r2SCAN+rVV10 and HSE06 predicts that FeCH$_3$PO$_3$·H$_2$O (No. 4) has a frequency of the highest polar LO mode of 3665 cm-1.

DFT-PBEsol gives TiAl7 (Fm-3m) a density of states N(E) averaged over approximately E$_F$ ± 0.2 eV of 0.655 states/eV per atom, a Hill shear modulus of 36.96 GPa, an aggregate Young's modulus Y (VRH) of 98.21 GPa, a stiffness matrix element C11 of 139.0 GPa, a stiffness matrix element C12 of 73.70 GPa and a stiffness matrix element C44 of 40.14 GPa.

r2SCAN+U shifted to the HSE06 gap predicts that Mn15O28 (P-1) has a 589 nm refractive index along an indicatrix axis inclined at 46° to a of 2.70, a refractive index n for 589 nm light polarised at 45° to the c axis of 3.01 and a 589 nm refractive index along an indicatrix axis inclined at 45° to b of 3.28.

HSE06 + spin-orbit coupling gives mobile electrons in wurtzite-derived Mg$_2$PN$_3$ a Seebeck coefficient (1e+18 cm⁻³ doping, 300 K) of -376 uV/K, a Seebeck coefficient (1e+19 cm⁻³ doping, 300 K) of -188 uV/K, a Seebeck coefficient (1e+20 cm⁻³ doping, 300 K) of -65 uV/K and a Seebeck coefficient (1e+21 cm⁻³ doping, 300 K) of -48 uV/K.

r2SCAN and r2SCAN+rVV10 gives NaCHN$_4$·H$_2$O (No. 51) a high-frequency relative permittivity of 2.37, a phonon contribution to the static permittivity of 1.48, a refr. index of 1.54, a birefringence of 0.212, a R (below E$_g$) of 0.045 and an electronic polarizability α$_e$ of 7.51 Å³ per formula unit.

r2SCAN with HSE06 band edges predicts that a Ga$_{Ge}$ center in beta-Ge$_3$N$_4$ (remark: further charges may be stable) has a charge-state transition level (0/−) referenced to the VBM of 1.01 eV and a charge-state transition level (0/−) under the CBM of 2.69 eV.

DFT (r2SCAN) predicts that YCu$_2$Ge$_2$ (No. 129) has a NN Cu–Ge separation of 2.35 Å and a NN Y–Ge separation of 3.10 Å.

DFT (r2SCAN) predicts that Ni$_4$GaB (No. 71) has a reflectivity at 450 nm of 42 %, a reflectivity at 550 nm of 57 %, a reflectivity at 633 nm of 62 % and a reflectivity at 650 nm of 63 %.

r2SCAN + spin-orbit coupling gives mobile electrons in SrSb$_2$O$_4$ (No. 12) a maximum power factor divided by relaxation time at 300 K of 15 ×10¹⁰ W/(m K² s), a maximum power factor divided by relaxation time at 600 K of 36 ×10¹⁰ W/(m K² s) and a maximum power factor divided by relaxation time at 900 K of 50 ×10¹⁰ W/(m K² s).

DFT (r2SCAN) predicts that MnFe$_6$Si (No. 65) has a magnetic moment of 1.24 μ_B/atom.

DFT (r2SCAN) predicts that InTi4N3 (P63/mmc) has an electron–phonon coupling constant λ of 0.20, a percentage of the electron-phonon coupling constant λ from the three lowest branches of 5 %, a superconducting T$_c$ of 0.00 K, a superconducting critical temperature T$_c$ (anisotropic calculation) of 0.00 K, a γ (with electron-phonon mass enhancement) of 4.7 mJ/(K² mol of formula units) and an electronic density of states N(E$_F$) for both spin directions of 0.21 per eV per atom.

DD-RSH-CAM predicts that a V$_{Sb}$ center in AlSnSbO$_6$ (No. 163) has a charge-state transition level (3+/2+) referenced to the VBM of 0.92 eV, a charge-state transition level (3+/2+) under the CBM of 4.06 eV, a charge-state transition level (2+/+) referenced to the VBM of 2.86 eV, a charge-state transition level (2+/+) under the CBM of 2.11 eV, a charge-state transition level (+/0) referenced to the VBM of 3.25 eV and a charge-state transition level (+/0) under the CBM of 1.73 eV.